- hexagonal RhHfSi (P-62m, #189): PBEsol unit cell volume (Z = 3) 138.5 Å³
- trigonal ZnMnBaF6 (P312, #149): HSE06 volume of the unit cell 146.3 Å³, number of formula units Z 1